First-principles data

Mn5GeB2 (I4/mcm) by r2SCAN => resistivity–mean free path product along the worst axis 19.4 ×10⁻¹⁶ Ω m², spin polarization P of the electric current 13 %
Ir3Ca2Si5 (C2/c) by r2SCAN => resistivity–mean free path product along the worst axis 67.6 ×10⁻¹⁶ Ω m²
Y3Co4Al12 (P63/mmc) by r2SCAN => resistivity–mean free path product along the worst axis 46.4 ×10⁻¹⁶ Ω m²
GaSc4O (Cmcm) by r2SCAN => resistivity–mean free path product along the worst axis 34.9 ×10⁻¹⁶ Ω m²
Ir6Cr5Si (Immm) by r2SCAN => resistivity–mean free path product along the worst axis 52.0 ×10⁻¹⁶ Ω m²
Fe2CaGe2 (C2/m) by r2SCAN => resistivity–mean free path product along the worst axis 64.0 ×10⁻¹⁶ Ω m²
TiRhAs (Pnma) by r2SCAN => resistivity–mean free path product along the worst axis 120 ×10⁻¹⁶ Ω m²
Au4Ag5Sb (P-1) by r2SCAN => resistivity–mean free path product along the worst axis 17.9 ×10⁻¹⁶ Ω m²
Ti2Zr (Cmcm) by r2SCAN => resistivity–mean free path product along the worst axis 28.9 ×10⁻¹⁶ Ω m²
PtCuS2 (Pmna) by r2SCAN => resistivity–mean free path product along the worst axis 35.9 ×10⁻¹⁶ Ω m²
Al8Ag4La (I4/mmm) by r2SCAN => resistivity–mean free path product along the worst axis 19.0 ×10⁻¹⁶ Ω m²
SrMg4 (I4/m) by r2SCAN => resistivity–mean free path product along the worst axis 17.7 ×10⁻¹⁶ Ω m²
Y2RhBi (P21/m) by r2SCAN+rVV10 => resistivity–mean free path product along the worst axis 149 ×10⁻¹⁶ Ω m²
Y4La7Ca (P-1) by r2SCAN => resistivity–mean free path product along the worst axis 45.3 ×10⁻¹⁶ Ω m²
Al6HfSc (P4/mmm) by r2SCAN => resistivity–mean free path product along the worst axis 15.1 ×10⁻¹⁶ Ω m²
Sn2GaCa (P4/mmm) by r2SCAN => resistivity–mean free path product along the worst axis 13.3 ×10⁻¹⁶ Ω m²
Ta4LaGe2 (Cmmm) by r2SCAN => resistivity–mean free path product along the worst axis 30.3 ×10⁻¹⁶ Ω m²
AuCa2Sr (Pnma) by r2SCAN => resistivity–mean free path product along the worst axis 33.9 ×10⁻¹⁶ Ω m², spin polarization P of the electric current 13 %
Pt3HfY2Si4 (P-4m2) by r2SCAN => resistivity–mean free path product along the worst axis 88.0 ×10⁻¹⁶ Ω m²
Fe2Ba2Si2C (C2/m) by r2SCAN => resistivity–mean free path product along the worst axis 119 ×10⁻¹⁶ Ω m²
Mg6CaSi2 (P4/mmm) by r2SCAN => resistivity–mean free path product along the worst axis 18.1 ×10⁻¹⁶ Ω m²
CuMg3Ca2 (P63/mmc) by r2SCAN => resistivity–mean free path product along the worst axis 14.8 ×10⁻¹⁶ Ω m²
AlMnTa (R-3m) by r2SCAN => resistivity–mean free path product along the worst axis 33.4 ×10⁻¹⁶ Ω m²
FeLaC2 (Cc) by r2SCAN => resistivity–mean free path product along the worst axis 512 ×10⁻¹⁶ Ω m²
Sn3Pd2CoMg3 (P-62m) by r2SCAN => resistivity–mean free path product along the worst axis 23.6 ×10⁻¹⁶ Ω m²
InWHf2 (P4/mmm) by r2SCAN => resistivity–mean free path product along the worst axis 19.0 ×10⁻¹⁶ Ω m²
La3SiSb (Cmmm) by r2SCAN+rVV10 => resistivity–mean free path product along the worst axis 115 ×10⁻¹⁶ Ω m²
BiSn3Zn4Ba2 (P-4m2) by r2SCAN => resistivity–mean free path product along the worst axis 143 ×10⁻¹⁶ Ω m²
PtRh2 (Immm) by r2SCAN => resistivity–mean free path product along the worst axis 3.90 ×10⁻¹⁶ Ω m²
AlAuPd (P-62m) by r2SCAN => resistivity–mean free path product along the worst axis 19.3 ×10⁻¹⁶ Ω m²
Cu3Ru6Sb8 (P-3m1) by r2SCAN => resistivity–mean free path product along the worst axis 86.0 ×10⁻¹⁶ Ω m², spin polarization P of the electric current 21 %
Cu9Mn3Gd2P7 (P-6) by r2SCAN => resistivity–mean free path product along the worst axis 192 ×10⁻¹⁶ Ω m², spin polarization P of the electric current 21 %